Calculated properties

Al3Ac3Si3O12N2 (C2) | r2SCAN | r2SCAN electronic dielectric constant: 3.49
NaAlTe2 (I-42d) | r2SCAN | r2SCAN electronic dielectric constant: 5.28
MoNbNaO6 (P21) | r2SCAN | r2SCAN electronic dielectric constant: 5.11
BiKCs2Br6 (I4/m) | r2SCAN | r2SCAN electronic dielectric constant: 3.13
AuLi2F5 (P-1) | r2SCAN | r2SCAN electronic dielectric constant: 2.45
CsSb3O4I2 (P1) | r2SCAN | r2SCAN electronic dielectric constant: 4.60
BiLi5O5 (P-1) | r2SCAN | r2SCAN electronic dielectric constant: 3.51
scheelite-type rubidium metaperiodate | r2SCAN | r2SCAN electronic dielectric constant: 2.57
SnKSb (P63mc) | r2SCAN | r2SCAN electronic dielectric constant: 9.81
senarmontite (antimony sesquioxide) | r2SCAN | r2SCAN electronic dielectric constant: 4.10
zirconium(IV) bromide (ZrBr4) (P2/c) | r2SCAN | r2SCAN electronic dielectric constant: 3.93
Ag2BeCl4 (Fd-3m) | r2SCAN | r2SCAN electronic dielectric constant: 3.64